Calculated properties

Compound	Symmetry	System	measured	Theory	Remark	Result
chalcopyrite zinc germanium dinitride	-	-	-	r²SCAN	-	Zn RMS displacement per axis at 298 K 0.070 Å; Ge RMS displacement per axis at 298 K 0.055 Å; N RMS displacement per axis at 298 K 0.064 Å
As$_2$Ca$_2$P$_3$Pd$_6$	I4/mmm, #139	-	-	r²SCAN	-	Pd 4d orbital occupancy per atom 9.3; mean energy of the filled palladium 4d states measured from the Fermi level -3.51 eV; As 4s orbital occupancy per atom 1.6; mean energy of the filled arsenic 4s states measured from the Fermi level -11.99 eV; As 4p orbital occupancy per atom 3.8; mean energy of the filled arsenic 4p states measured from the Fermi level -4.36 eV
theta-tantalum mononitride	-	-3.6% (10-10) biaxial strain	unstrained TaN (ε, hexagonal, P-62m): band gap = 0 eV (a metal, no gap)	HSE	doubtful	calculated energy band gap 0.28 eV
Se in place of Ge or Si at the interface of Si0.5Ge0.5 on Si(001)	-	1.69×10¹⁴ per cm²	-	HSE	the alloy is an ordered stand-in	total energy with the impurity replacing Si in the interior of Si minus that with it at the main interface site 0.02 eV; total energy with the impurity replacing Si in the first atomic layer of Si minus that with it at the main interface site 0.02 eV; substitutional impurity energy on the germanium site in the second atomic plane of Si$_{0.5}$Ge$_{0.5}$, referenced to the principal interface site 0.00 eV; dopant energy on the Ge sublattice deep inside Si$_{0.5}$Ge$_{0.5}$, relative to the primary interface site 0.05 eV
CoPt$_8$Rh$_2$	C2/m, #12	-	-	r²SCAN	-	V$_{zz}$ at the Co nucleus -1.18 ×10²¹ V/m²; abs(C$_Q$) for Co 12.0 MHz; highest Co NQR frequency 2.54 MHz; V$_{zz}$ at the Rh nucleus -0.77 ×10²¹ V/m²
TiGe2O6	C2/c	temperature: 300, mass of: Ge, mass: 28.1	-	Boltzmann equation in r2SCAN, with Ge's mass set to 28.1	-	average lattice thermal conductivity at 300 K (BTE, r2SCAN) with the atomic mass of one element changed 3.50 W/m-K; lattice thermal conductivity along the most conductive direction at 300 K (BTE, r2SCAN, atomic mass of one element changed) 4.95 W/m-K; lowest directional κ$_L$ at 300 K (r2SCAN, phonon BTE, mass of one element altered) 2.62 W/m-K; ratio of maximum to minimum directional lattice thermal conductivity at 300 K from the Boltzmann transport equation with r2SCAN and an altered atomic mass for one element 1.89; isotopically pure average lattice thermal conductivity at 300 K (r2SCAN, BTE, one element's mass changed) 3.52 W/m-K; mean fractional linewidth ⟨Γ/ω⟩ at T = 300 K from the phonon BTE (r2SCAN, one element assigned a different mass) 2.88 %
Co$_9$Si$_4$Y	I4/mcm, #140	-	-	r²SCAN	-	ρ 7.20 g/cm3
Ac$_3$InO$_6$	Cmc2$_1$, #36	-	-	r²SCAN	-	formation energy per atom -3.17 eV atom⁻¹